DFT results

L12 Cu3Al | r2SCAN | isochoric heat capacity (50 K) 21.2 J/(mol K) | isochoric heat capacity (100 K) 57.2 J/(mol K) | isochoric heat capacity (200 K) 84.8 J/(mol K) | isochoric heat capacity (298 K) 92.4 J/(mol K) | isochoric heat capacity (600 K) 98.0 J/(mol K) | isochoric heat capacity (1000 K) 99.2 J/(mol K) [lab value: Cu3Al (phase not stated): heat capacity 97.24 J/(mol K) (290 to 373 K, mean over 17-100 C)]
tetragonal Ba3Hf2O5S2 (I4/mmm, No. 139) | r2SCAN | isochoric heat capacity (50 K) 68 J/(mol K) | isochoric heat capacity (100 K) 150 J/(mol K) | isochoric heat capacity (200 K) 230 J/(mol K) | isochoric heat capacity (298 K) 262 J/(mol K) | isochoric heat capacity (600 K) 288 J/(mol K) | isochoric heat capacity (1000 K) 295 J/(mol K)
cubic NbFeRuGa (F-43m, No. 216) | r2SCAN | isochoric heat capacity (50 K) 14.4 J/(mol K) | isochoric heat capacity (100 K) 52.8 J/(mol K) | isochoric heat capacity (200 K) 83.6 J/(mol K) | isochoric heat capacity (298 K) 92.0 J/(mol K) | isochoric heat capacity (600 K) 97.6 J/(mol K) | isochoric heat capacity (1000 K) 99.2 J/(mol K)
hexagonal CaO (P6_3/mmc, No. 194) | r2SCAN | isochoric heat capacity (50 K) 3.8 J/(mol K) | isochoric heat capacity (100 K) 15.6 J/(mol K) | isochoric heat capacity (200 K) 33.8 J/(mol K) | isochoric heat capacity (298 K) 41.4 J/(mol K) | isochoric heat capacity (600 K) 47.6 J/(mol K) | isochoric heat capacity (1000 K) 49.0 J/(mol K) [lab value: CaO (Fm-3m): heat capacity 42.18 J/(mol K) (300 K)]
hexagonal CsDyS2 (P6_3/mmc, No. 194) | r²SCAN+rVV10 | isochoric heat capacity (50 K) 36.4 J/(mol K) | isochoric heat capacity (100 K) 66.4 J/(mol K) | isochoric heat capacity (200 K) 88.4 J/(mol K) | isochoric heat capacity (298 K) 94.4 J/(mol K) | isochoric heat capacity (600 K) 98.4 J/(mol K) | isochoric heat capacity (1000 K) 99.2 J/(mol K)
rhombohedral Ho6WO12 (R-3, No. 148) | r2SCAN | isochoric heat capacity (50 K) 72 J/(mol K) | isochoric heat capacity (100 K) 169 J/(mol K) | isochoric heat capacity (200 K) 304 J/(mol K) | isochoric heat capacity (298 K) 374 J/(mol K) | isochoric heat capacity (600 K) 443 J/(mol K) | isochoric heat capacity (1000 K) 462 J/(mol K)
tetragonal BaNb7O9 (P4/mmm, No. 123) | r2SCAN | isochoric heat capacity (50 K) 44 J/(mol K) | isochoric heat capacity (100 K) 143 J/(mol K) | isochoric heat capacity (200 K) 275 J/(mol K) | isochoric heat capacity (298 K) 340 J/(mol K) | isochoric heat capacity (600 K) 400 J/(mol K) | isochoric heat capacity (1000 K) 415 J/(mol K)
monoclinic Ba2Zr3S8 (C2/m, No. 12) | r²SCAN+rVV10 | isochoric heat capacity (50 K) 90 J/(mol K) | isochoric heat capacity (100 K) 186 J/(mol K) | isochoric heat capacity (200 K) 272 J/(mol K) | isochoric heat capacity (298 K) 298 J/(mol K) | isochoric heat capacity (600 K) 317 J/(mol K) | isochoric heat capacity (1000 K) 322 J/(mol K)
rhombohedral Mn3CrS6 (R-3, No. 148) | r2SCAN | isochoric heat capacity (50 K) 47 J/(mol K) | isochoric heat capacity (100 K) 130 J/(mol K) | isochoric heat capacity (200 K) 205 J/(mol K) | isochoric heat capacity (298 K) 228 J/(mol K) | isochoric heat capacity (600 K) 244 J/(mol K) | isochoric heat capacity (1000 K) 247 J/(mol K)
rhombohedral LiDyS2 (R-3m, No. 166) | r2SCAN | isochoric heat capacity (50 K) 22.4 J/(mol K) | isochoric heat capacity (100 K) 56.0 J/(mol K) | isochoric heat capacity (200 K) 84.4 J/(mol K) | isochoric heat capacity (298 K) 92.4 J/(mol K) | isochoric heat capacity (600 K) 98.0 J/(mol K) | isochoric heat capacity (1000 K) 99.2 J/(mol K)
monoclinic SrBON (P2_1/c, No. 14) | r2SCAN | isochoric heat capacity (50 K) 11.6 J/(mol K) | isochoric heat capacity (100 K) 29.6 J/(mol K) | isochoric heat capacity (200 K) 50.0 J/(mol K) | isochoric heat capacity (298 K) 63.2 J/(mol K) | isochoric heat capacity (600 K) 84.4 J/(mol K) | isochoric heat capacity (1000 K) 93.2 J/(mol K)
orthorhombic Cu2O3 (Cmmm, No. 65) | r2SCAN | isochoric heat capacity (50 K) 11.5 J/(mol K) | isochoric heat capacity (100 K) 36.0 J/(mol K) | isochoric heat capacity (200 K) 74.0 J/(mol K) | isochoric heat capacity (298 K) 95.0 J/(mol K) | isochoric heat capacity (600 K) 115.5 J/(mol K) | isochoric heat capacity (1000 K) 121.5 J/(mol K)